Simulation summary

PBEsol gives PdSrSiGe2 (space group Fmm2, no. 42) a conventional cell volume (Z = 4) of 389.4 Å³ and a volume per atom of 19.47 Å³.

PET-MAD (a learned potential that was trained on r2SCAN), at its own relaxed structure and not DFT's gives antifluorite Na2O a unit cell volume of 165.5 Å³ and a number of atoms in the cell of 12.

r²SCAN predicts that GaV3C2 (space group P63/mmc, no. 194) has a conventional cell volume (Z = 2) of 129.8 Å³.

LDA predicts that BiNa2Cs (space group Pmmn, no. 59) has a cell volume V of 297.8 Å³ and a number of atoms in the cell of 8.

LDA gives Cd4SSeTe2 (space group P-42m) a cell volume V of 236.5 Å³, a number of formula units Z of 1 and a volume per atom of 29.56 Å³.

HSE06 predicts that HfSi2GeSe8 (space group Cmm2, no. 35) has a unit cell volume (Z = 2) of 550.3 Å³.

PBEsol predicts that fluorite-type In2Au has a cell volume of 279.0 Å³ and a number of formula units Z of 4.

PBEsol predicts that TaCsH6 (space group R-3, no. 148) has a unit cell volume (hexagonal axes) of 646.2 Å³ and a number of atoms in the cell of 24.